Simulation summary

Pb₂TmSbO₆ (C2/c) / r²SCAN (remark: 4f levels left out) / ΔE_hull 18 meV/atom / mass per unit volume 9.41 g cm⁻³ / ΔE_f with SOC -2.049 eV atom⁻¹